{"compound": "orthorhombic intermetallic Mn₂Pt₅Al", "space_group": "Pbam", "method": "r2SCAN", "unsigned on-site spin magnetic moment (Mn, w/ SOC) [μ_B]": 4.05}
{"compound": "orthorhombic strontium tantalum oxide (Sr₂Ta₂O₇)", "space_group": "Cmc2₁", "method": "PBEsol", "CBM effective mass [m0]": 0.68}
{"compound": "trigonal potassium silver tin fluoride (KAgSnF₆)", "space_group": "P312", "method": "r2SCAN", "volume [Å³/atom]": 18}
{"compound": "MoZn2Al", "space_group": "P4/mmm", "method": "r2SCAN", "density of states at the Fermi level [per eV per atom]": 0.49}
{"compound": "KLiTlBr3", "space_group": "P21/m", "method": "r2SCAN+rVV10", "ΔEf [eV per atom]": -1.5}
{"compound": "orthorhombic In₄SeS₃", "space_group": "Pmn2₁", "system": "p-type carriers", "method": "HSE06 + SOC", "(PF/τ)_max (300 K) [×10¹⁰ W/(m K² s)]": 15, "(PF/τ)_max (600 K) [×10¹⁰ W/(m K² s)]": 24, "(PF/τ)_max (900 K) [×10¹⁰ W/(m K² s)]": 25}
{"compound": "tetragonal MgH₂", "method": "G₀W₀@r2SCAN", "smallest direct bandgap in single-shot GW (G₀W₀) with spin–orbit effects [eV]": 7.26, "calculated minimum direct gap minus fundamental gap from G0W0 with spin-orbit coupling [eV]": 0.90}
{"compound": "rhombohedral calcium indium tin oxide (CaIn₂SnO₆)", "space_group": "R3", "method": "r2SCAN", "remark": "doubtful", "hole eff. mass (directional harmonic avg.) [m0]": 3.084}
{"compound": "(012) orthorhombic PNS surface", "space_group": "P2₁2₁2₁", "method": "r2SCAN+D4", "surface energy γ [J m⁻²]": 0.8}
{"compound": "orthorhombic cesium bismuth cadmium telluride (CsBiCdTe₃)", "space_group": "Cmcm", "method": "r2SCAN+rVV10", "convex hull distance ΔE_hull [meV/atom]": 0.0, "cohesive energy Ec [eV per atom]": 2.72, "density ρ [g/cm³]": 6.16, "SOC-corrected formation energy [eV per atom]": -0.644}
{"compound": "Ge4SnSi2C", "space_group": "Pm", "method": "r2SCAN+SOC", "DOS near EF (about ±0.4 eV) [states/eV per atom]": 0.180, "ΔE_mix vs. Pm Ge₄Si₃C and Pm Ge₄Sn₃C [meV/atom]": 90.41}
{"compound": "largely disordered LaMo–a-ZrO₂ interface, with 2 O/nm² at the interface", "method": "r2SCAN", "remark": "a learned potential made the glass; this method failed its lab check", "gate electrode EWF [eV]": 3.320}
{"compound": "rhombohedral mercury uranium bromide (HgUBr₃)", "space_group": "R3̄", "method": "r2SCAN+rVV10", "effective mass of conduction electrons within the a–b plane [m0]": 13, "c-axis electron effective mass [m0]": 9.6}
{"compound": "cubic intermetallic CaLaPtCu", "space_group": "F4̄3m", "method": "r2SCAN", "occupation n_3d per Cu atom": 9.8, "centroid of the occupied Cu 3d PDOS (EF = 0) [eV]": -2.89}
{"compound": "(021) monoclinic Ni₃Se₄O₁₀Cl₂ surface", "space_group": "C2/m", "system": "terminated by O (out of SeO) over Se (out of SeO) and NiO₂Cl", "method": "r2SCAN+U", "shift of the outer O atoms toward the vacuum, relative to the slab midplane [Å]": -0.12}
{"compound": "triclinic CsTaOBrCl₃", "space_group": "P1", "method": "PBEsol", "volume [Å³/atom]": 29}